First-principles data

Within DFT (r2SCAN), SnSr2 in Pnma is found to have an a-axis lattice thermal conductivity at 300 K (r2SCAN, phonon BTE) of 1.02 W/(m·K), a r2SCAN lattice thermal conductivity κL in the b direction at 300 K from the phonon Boltzmann equation of 1.08 W/(m·K), a lattice thermal conductivity along [001] at 300 K obtained by solving the BTE with r2SCAN force constants of 1.06 W/(m·K), a cutoff MFP giving half of the total lattice thermal conductivity at 300 K by the BTE with the r2SCAN meta-GGA of 11.5 nm, an average LTC at 300 K excluding isotope scattering, from r2SCAN Boltzmann transport calculations of 1.06 W/(m·K) and a proportion of heat-carrying phonon scattering due to four-phonon interactions in an r2SCAN BTE calculation at 300 K of 9.0 %.
Within DFT (r2SCAN), AlPt3 in Cmmm is found to have a DOS within ~0.2 eV of EF of 0.417 states/eV per atom and a mean carrier speed at the Fermi energy of 5.235 10⁵ m/s.
Within DFT (r2SCAN), Sn2Ag4MgSr in R-3m is found to have a N(EF) including spin-orbit coupling of 0.26 per eV per atom.
Within r²SCAN+rVV10, C7H3NO4Pb in P2_1/c is found to have an elastic modulus c44 of 9.7 GPa, an elastic modulus c55 of 10.7 GPa, an elastic modulus c66 of 6.8 GPa, an elastic modulus c15 of -1.3 GPa, an elastic modulus c25 of 2.4 GPa and an elastic modulus c35 of -5.1 GPa.
3R-NbSe2 was studied in rev-vdW-DF2, where its net magnetic moment μ equals 0.00 μB/atom.
Ga2IrY3La3 in P-62m was studied in DFT (PBEsol), where its net magnetic moment μ equals 0.00 μB/atom.
Within DFT (r2SCAN), Ca2Al2SiO7 in P21 is found to have a low-frequency dielectric constant of 9.4. When Ca2Al2SiO7 (gehlenite, P-421m) is measured, the static permittivity is 8.2 (298 K, at 1 MHz).
CaSrSi in Pnma was studied in DFT (r2SCAN), where its Δa/a0 in percent at a ΔV/V0 of 1% equals 0.39, its relative change in lattice constant b (%) for a volume expansion of 1% equals 0.28 and its percent change in lattice parameter c per 1% change in volume equals 0.33.
Within hybrid DFT (HSE06), N_O-Si_Al in alpha-Al2O3 (remark: N_O–Si_Al(+4) may not be converged; N_O(+4) may not be converged) is found to have a binding energy Eb (energy cost of separating the pair) for Fermi energy at the valence band edge of -1.21 eV.
Within r²SCAN+rVV10, C10H8CdN2O2S2 in P2_1/c is found to have a pressure coefficient of the band gap dE_g/dP of -67.3 meV/GPa, a calculated volume deformation potential of the band gap aV of 1.32 eV, a calculated direct band gap deformation potential ∂Eg,dir/∂ln V of 1.32 eV and a B of 19.6 GPa.
Ga4CdSe7 in C2/c was studied in PBEsol+D3(BJ) (remark: doubtful: the gap is so narrow that the bands may be crossed or inverted), where its calculated electronic band gap equals 0.02 eV.
Ca2CdSnCl8 in P2/m was studied in r²SCAN+rVV10, where its formation enthalpy equals -2.03 eV atom⁻¹.